DFT results

With r2SCAN, we obtain for Y3Ru4Si4 (space group I4/mmm) a cell volume (22 atoms) of 394.7 Å³ and a volume per atom of 17.94 Å³.

Calculations on SnGeTiO6 (space group P312) with revPBE0 yield a cell volume (Z = 1) of 94.56 Å³.

With r2SCAN, we obtain for scandium silver selenide (ScAgSe$_2$) (space group P$\bar{4}$2$_1$m, No. 113) a cell volume (Z = 2) of 175.7 Å³ and a volume per atom of 21.96 Å³.

Calculations on hafnium tungsten nitride (HfWN$_2$) (space group P$\bar{6}$, No. 174) with MACE-MPA-0 (machine-learned potential) yield a cell volume of 138.9 Å³ and a number of atoms in the cell of 12.

With LDA, we obtain for In$_4$PAs$_3$ (space group I$\bar{4}$2m, No. 121) a cell volume of 426.7 Å³ and a number of formula units Z of 2.

Calculations on YAgSn2S4 (space group P2/m) with TM yield a cell volume (Z = 1) of 180.7 Å³.

Calculations on Ga$_4$PN$_3$ (space group P$\bar{4}$3m, No. 215) with PBEsol yield a cell volume (8 atoms) of 106.7 Å³ and a volume per atom of 13.34 Å³.

With LDA, we obtain for intermetallic Ta$_5$W (space group P$\bar{3}$m1, No. 164) a cell volume (Z = 1) of 100.3 Å³.

With r2SCAN, we obtain for Ru2Ni3PtAl6 (space group Cm) a cell volume (24 atoms) of 304.9 Å³.

Calculations on NaSbTe$_2$ (space group R$\bar{3}$m, No. 166) with PBE yield a cell volume (hexagonal axes) of 394.6 Å³, a number of atoms in the cell of 12 and a volume per atom of 32.89 Å³.

Calculations on potassium gallium carbide (KGaC) (space group P6$_3$/mmc, No. 194) with r²SCAN+D3(BJ) yield a cell volume of 106.2 Å³ and a number of formula units Z of 2.

Calculations on intermetallic ScHfIr$_2$ (space group I4/mmm, No. 139) with vdW-DF3-opt2 yield a cell volume of 134.6 Å³ and a number of formula units Z of 2.

Calculations on intermetallic LuCu$_4$In (space group F$\bar{4}$3m, No. 216) with OFR2 yield a cell volume (24 atoms) of 353.4 Å³.

With MACE-MPA-0 (machine-learned potential), we obtain for orthorhombic CV$_2$ a cell volume of 131.1 Å³, a number of formula units Z of 4 and a volume per atom of 10.92 Å³.

Calculations on LiNO2 (space group Amm2) with PBEsol+D3 yield a cell volume (8 atoms) of 94.09 Å³ and a volume per atom of 11.76 Å³.

Calculations on TaRu5 (space group P4/mmm) with PBEsol yield a cell volume (6 atoms) of 84.54 Å³ and a volume per atom of 14.09 Å³.